formula	space group	method	result
InAl3N4	Cm	MACE-MPA-0 (machine-learned potential)	volume of the unit cell 190.1 Å³; number of formula units Z 2; volume per atom 11.88 Å³
magnesium sulphide (MgS)	P6<sub>3</sub>mc, hexagonal	PET-OMat-S (machine-learned potential)	volume of the unit cell 184.7 Å³; number of formula units Z 4; volume per atom 23.09 Å³
AuCu3-type YSn<sub>3</sub>	Pm-3m, cubic	r²SCAN	volume of the unit cell (Z = 1) 103.5 Å³; volume per atom 25.87 Å³
CuP<sub>2</sub>SbSe<sub>6</sub>	C2, monoclinic	r²SCAN+D3(BJ)	volume of the unit cell (Z = 2) 488.4 Å³
Nb<sub>11</sub>Pd<sub>9</sub>Te<sub>4</sub>	C2/m, monoclinic	r²SCAN	volume of the unit cell (48 atoms) 965.8 Å³
LaPd<sub>4</sub>Ag<sub>2</sub>	I4/mmm, tetragonal	r²SCAN	volume of the unit cell (14 atoms) 255.4 Å³
B<sub>5</sub>P<sub>2</sub>AsSb<sub>2</sub>	C2, monoclinic	HSE	volume of the unit cell 284.2 Å³; number of atoms in the cell 20
tantalum mononitride (TaN)	P6<sub>3</sub>/mmc, hexagonal	PET-OMAD-S (machine-learned potential)	volume of the unit cell (4 atoms) 41.73 Å³
Nb8C	P21	r²SCAN	volume of the unit cell (72 atoms) 1208 Å³; volume per atom 16.78 Å³
GaRh<sub>5</sub>S<sub>8</sub>	F-43m, cubic	r²SCAN	volume of the unit cell (Z = 4) 972.7 Å³; volume per atom 17.37 Å³
Fe<sub>6</sub>CoNi	Amm2, orthorhombic	PET-OMat-S (machine-learned potential)	volume of the unit cell (16 atoms) 184.3 Å³
Pt2GeSi	Pmc21	PET-OMAD-S (machine-learned potential)	volume of the unit cell 124.1 Å³; number of formula units Z 2